Computed values

CsRb2UF6 (R3) | r2SCAN+U | net spin moment: 0.30 Bohr magnetons per atom
ZrGa2 (Cmmm) | r²SCAN | net spin moment: 0.00 Bohr magnetons per atom
Ba4Nb2TcO12 (R3m) | r²SCAN | net spin moment: 0.05 Bohr magnetons per atom
AgPdF4 (C2/m) | r²SCAN | net spin moment: 0.00 Bohr magnetons per atom
Zr2MnZn3 (R-3m) | OFR2 | net spin moment: 0.00 Bohr magnetons per atom
Ag2PbHgSe2S2 (C2) | r2SCAN+rVV10 | net spin moment: 0.00 Bohr magnetons per atom
AgZn2Al (R-3m) | GGA-PBEsol | net spin moment: 0.00 Bohr magnetons per atom
Cs2AmCl8 (C2/m) | r2SCAN+rVV10 | net spin moment: 0.00 Bohr magnetons per atom
MnFeGa2 (Pmmm) | r²SCAN | net spin moment: 0.00 Bohr magnetons per atom
Ca6VS4O4 (I4/mmm) | BLYP | net spin moment: 0.07 Bohr magnetons per atom
Tl3CdPu2S6 (C2/m) | r2SCAN+rVV10 | net spin moment: 0.00 Bohr magnetons per atom
HgGe2Bi2 (Pm) | r2SCAN+rVV10 | net spin moment: 0.00 Bohr magnetons per atom